Calculated properties

formula & symmetry & method & energy above the ground-state hull [meV atom⁻¹] & cohesive energy of the solid [eV atom⁻¹] & electronic DOS g(E$_{F}$) [per eV per atom] & Sommerfeld parameter γ from the bare DOS at E$_{F}$ [mJ/(mol K²)] & calculated density [g cm⁻³] & formation enthalpy with spin-orbit coupling [eV atom⁻¹] \\
\hline
La6Ir3Se & P21/m & r²SCAN & 19 & 5.76 & 0.61 & 14.3 & 8.25 & -0.993 \\